Simulation summary

dicobalt silicide in I4/mcm, tetragonal was studied in DFT-r2SCAN, where its energy of formation equals -0.16 eV/atom. Experimentally, Co2Si (Pnma) has a formation enthalpy of -117.2 kJ/mol (298 K).

Ca2MgAu2Al3 in Cm, monoclinic was studied in DFT-r2SCAN, where its mean interband ε2 from 800 to 2500 nm equals 30.

Within DFT-r2SCAN, Sr2SbO2Se2 in C2/m, monoclinic is found to have a mean Bader basin volume (Sr) of 18.6 Å³, a mean Bader basin volume (Sb) of 16.8 Å³, a mean Bader basin volume (O) of 15.4 Å³ and a mean Bader basin volume (Se) of 35.1 Å³.

Within r2SCAN+rVV10, C15H12BrN3O in P21 is found to have a mean Bader basin volume (C) of 10.2 Å³, a mean Bader basin volume (H) of 6.1 Å³, a mean Bader basin volume (O) of 18.1 Å³, a mean Bader basin volume (N) of 14.7 Å³ and a mean Bader basin volume (Br) of 34.5 Å³.

C10H13ClN2O4S in C2/m, monoclinic was studied in r2SCAN+rVV10, where its electron density of states mass equals 7.7 m_e, its effective density of conduction states at 300 K equals 5.4e+20 per cm³, its distance to the next conduction band equals 0.26 eV, its hole mass equals 6.0 m_e, its hole density of states mass equals 5.0 m_e and its effective density of valence states at 300 K equals 2.8e+20 per cm³.

Within PET-OMAD-S (machine-learned potential), Mg10N4SeS3 in P1, triclinic is found to have a bulk modulus of 87 GPa.

Within DFT-r2SCAN, Ta3Co3Al2 in R32, rhombohedral is found to have a volume of 14.1 Å³/atom.

Sc3Ru2RhAl3 in P-62m, hexagonal was studied in DFT-r2SCAN, where its states at the Fermi level equals 0.72 per eV per atom.

Within GW (G₀W₀@HSE06), Pb substituting for Mo in scheelite-type BaMoO4 in I41/a (1 in 4) is found to have a computed gap between filled and empty levels of 3.671 eV.

Electrons in the conduction band of Cd3ZnO4 in Cmmm, orthorhombic was studied in HSE06 + spin-orbit coupling, where its Seebeck coefficient at 300 K (doping 1e+18 per cm³) equals -278 μV/K, its Seebeck coefficient at 300 K (doping 1e+19 per cm³) equals -109 μV/K and its Seebeck coefficient at 300 K (doping 1e+20 per cm³) equals -28 μV/K.

Within DFT-HSE06, NiCdF6 in R-3 (+2% uniaxial strain along [0001]) is found to have a mean electron mass of 2.88 m_e.

Ba4MnNi3As4N2 in P1, triclinic was studied in MACE-MPA-0 (machine-learned potential), where its bulk modulus equals 44 GPa.